Calculated properties

Compound	Space group	Functional	Result
HgCd$_{2}$Pt$_{3}$Te$_{6}$Cl$_{6}$	#162	r²SCAN+rVV10	unit-cell volume 478.3 Å³; number of formula units Z 1
Zn$_{4}$BeS$_{5}$	#119	r²SCAN+rVV10	conventional cell volume (Z = 2) 365.8 Å³; volume per atom 18.29 Å³
AlInPSb	#25	GGA-PBEsol	unit-cell volume 107.9 Å³; number of formula units Z 1; volume per atom 26.98 Å³
BaBe$_{2}$N$_{2}$	#140	r²SCAN	volume of the conventional unit cell 268.8 Å³; number of atoms in the cell 20; volume per atom 13.44 Å³
Ti2FePd9	P4/mmm	CHGNet 0.3.0 (machine-learned potential)	cell volume V (Z = 1) 180.5 Å³; volume per atom 15.04 Å³
Li$_{3}$NiOF$_{3}$	#123	r²SCAN+U	volume of the unit cell (8 atoms) 67.44 Å³
Tb$_{3}$FeAlS$_{7}$	#173	GGA-PBE	volume of the unit cell 493.2 Å³; number of atoms in the cell 24; volume per atom 20.55 Å³
Cs2CuBiF6	Fm-3m	MACE-MPA-0 (machine-learned potential)	cell volume 797.4 Å³; number of atoms in the cell 40
Rb$_{2}$TaNbO$_{6}$	#160	GGA-PBEsol	cell volume V (hexagonal axes) 397.4 Å³; number of formula units Z 3
Ta2W3CN4	P-6m2	r²SCAN	unit cell volume 105.6 Å³; number of formula units Z 1; volume per atom 10.56 Å³
RbZn$_{2}$Cl$_{5}$	#157	r²SCAN	unit cell volume 220.0 Å³; number of formula units Z 1; volume per atom 27.50 Å³
Sc$_{3}$In$_{3}$HfSe$_{8}$	#166	PET-OMAD-S+D3(BJ) (machine-learned potential)	volume of the conventional unit cell (hexagonal axes, Z = 3) 1074 Å³
CuPt-ordered GaAs$_{0.5}$Sb$_{0.5}$	#160	PET-OMAD-S (machine-learned potential)	cell volume V (hexagonal axes) 307.0 Å³; number of atoms in the cell 12
Rb$_{3}$AuCl$_{2}$	#71	SG4	volume of the unit cell 457.2 Å³; number of formula units Z 2; volume per atom 38.10 Å³
TiNb$_{4}$Si$_{3}$	#140	r²SCAN	cell volume (Z = 4) 506.6 Å³; volume per atom 15.83 Å³
ordered Zn$_{0.5}$Hg$_{0.5}$Se	#115	Stillinger-Weber (force field)	unit cell volume (4 atoms) 101.3 Å³